W3CrMn8 (P3m1) by MACE-MPA-0 (machine-learned potential) -> cell volume V 148.4 Å³, number of atoms in the cell 12